First-principles data

| formula | space group | functional | result |
|---|---|---|---|
| Ti4Si2C3 | P-3m1 | r2SCAN meta-GGA | unit-cell volume (Z = 1) 108.0 Å³; volume per atom 12.00 Å³ |
| Th-Au compound ThAu2 | P6/mmm | DFT (PBE) | unit-cell volume 68.94 Å³; number of atoms in the cell 3 |
| nickel molybdenum oxide (NiMoO3) | R3c | r²SCAN+U | volume of the conventional unit cell (hexagonal axes, 30 atoms) 322.8 Å³ |
| Cu2SiO4 | I41/amd | DFT (PBEsol) | conventional cell volume 295.5 Å³; number of atoms in the cell 28 |
| RbCoO2 | Ima2 | r²SCAN+U | cell volume 266.6 Å³; number of formula units Z 4; volume per atom 16.66 Å³ |
| barium beryllium oxide (BaBeO2) | Cmce | HSEsol | cell volume V 402.2 Å³; number of atoms in the cell 32 |
| CuInSiTe4 | I-4 | r²SCAN+rVV10 | unit-cell volume 431.9 Å³; number of atoms in the cell 14 |
| AgRhSi2 | P21/m | DFT (PBEsol) | unit cell volume 121.7 Å³; number of atoms in the cell 8 |
| Zr-Rh-Ni-Pd compound Zr2Rh4NiPd | Cmmm | DFT (PBEsol) | volume of the conventional unit cell 234.6 Å³; number of atoms in the cell 16; volume per atom 14.66 Å³ |
| Ag2CdZn3Ga2S8 | P1 | r2SCAN meta-GGA | unit cell volume (16 atoms) 339.4 Å³ |
| BaLaAl2O6 | Fm-3m | DFT-LDA | unit cell volume 440.7 Å³; number of formula units Z 4 |
| Sc2ZrAs2S2 | Pmmm | DFT (PBEsol) | cell volume V (7 atoms) 144.7 Å³ |
| Tl6Cd2Br3Cl7 | Cm | r²SCAN+rVV10 | unit cell volume (36 atoms) 1040 Å³ |
| terbium hydroxide | P63/m | r2SCAN meta-GGA | volume of the conventional unit cell (Z = 2) 177.1 Å³; volume per atom 12.65 Å³ |
| Ru-Al compound RuAl2 | Fddd | r2SCAN meta-GGA | volume of the unit cell 329.5 Å³; number of formula units Z 8 |
| Sc-Pd-Au compound Sc2PdAu | Fm-3m | HSE12s | cell volume 301.2 Å³; number of formula units Z 4 |
| Ti8C2N | C2/m | DFT (PBEsol) | cell volume V (22 atoms) 297.5 Å³ |
| magnesium iron hydride | Fm-3m | r2SCAN meta-GGA | unit-cell volume 257.0 Å³; number of formula units Z 4 |
| Ge2SSe | Pmc21 | rVV10 | unit-cell volume 189.6 Å³; number of atoms in the cell 8; volume per atom 23.70 Å³ |
| Os-Be compound OsBe | Pm-3m | r2SCAN meta-GGA | conventional cell volume 21.64 Å³; number of atoms in the cell 2 |
| Y(HF)(BF4)2F | P21/m | r2SCAN meta-GGA | unit-cell volume 311.4 Å³; number of atoms in the cell 28 |
| Ag-Sn compound AgSn | P4/nmm | MACE-MPA-0 (machine-learned potential) | unit cell volume 92.23 Å³; number of atoms in the cell 4; volume per atom 23.06 Å³ |
| hafnium titanium tin germanide (Hf5TiSn2Ge) | Amm2 | DFT (PBEsol) | unit cell volume (18 atoms) 362.6 Å³ |
| Mg2CdTe2Se | Cmc21 | DFT (PBEsol) | cell volume (24 atoms) 750.3 Å³ |